r2SCAN+rVV10 gives Cs1 Ge1 Sc1 Te3 (P2₁/m) a volume of the conventional unit cell (12 atoms) of 429.5 Å³.
DFT-r2SCAN gives Au5 Cu7 (P4/mmm) a unit-cell volume (Z = 1) of 168.8 Å³.
optB88-vdW predicts that Ni3S2 (R32) has a unit-cell volume (hexagonal axes, 15 atoms) of 203.2 Å³ and a volume per atom of 13.55 Å³.
DFT-r2SCAN predicts that Co1 Fe4 Ga1 Pt2 (P4/mmm) has a conventional cell volume of 104.3 Å³ and a number of atoms in the cell of 8.
PET-OMAD-S (machine-learned potential) predicts that Ga2 Lu1 Pd1 (Cmmm) (remark: doubtful: it relaxed to a cell whose proportions differ from the given one's by over 8%) has a conventional cell volume (Z = 4) of 290.2 Å³.
DFT (LDA) gives Bi1 Ga1 Ge2 Se5 (P3m1) a cell volume (Z = 1) of 201.9 Å³ and a volume per atom of 22.43 Å³.
DFT-r2SCAN gives A15 Nb₃Sn (Pm3̄n) a unit-cell volume of 149.2 Å³, a number of atoms in the cell of 8 and a volume per atom of 18.65 Å³.
r2SCAN+rVV10+SOC gives Ba3 Se1 Te2 (Immm) a unit-cell volume (12 atoms) of 489.0 Å³.
HISS predicts that Cu1 Pd1 Ti1 Y1 (F4̄3m) has a cell volume V of 307.2 Å³, a number of formula units Z of 4 and a volume per atom of 19.20 Å³.
BEEF-vdW predicts that Cu2Al4AsPSe4 (C222) has a cell volume V of 540.7 Å³, a number of atoms in the cell of 24 and a volume per atom of 22.53 Å³.
DFT-PBEsol predicts that Ca1 Mg6 Sc1 (P6̄m2) has a volume of the unit cell (8 atoms) of 193.1 Å³.
DFT (LDA) predicts that Pd1 Rh1 Ta2 (P4/mmm) has a volume of the conventional unit cell (4 atoms) of 60.93 Å³.
DFT-r2SCAN predicts that Ga2 Pt1 Sr1 (Cmcm) has a conventional cell volume (16 atoms) of 349.4 Å³.
PET-OMAD-S (machine-learned potential) gives Ga1 In1 Na2 Se4 (I4̄) a unit cell volume of 447.6 Å³, a number of formula units Z of 2 and a volume per atom of 27.98 Å³.
HSE06+D3 gives Mg1 Te1 (F4̄3m) a volume of the conventional unit cell of 256.7 Å³ and a number of atoms in the cell of 8.
PET-OMat-S (machine-learned potential) gives Ag1 Al1 Co1 Ti1 (Pmmm) a unit cell volume (4 atoms) of 59.04 Å³.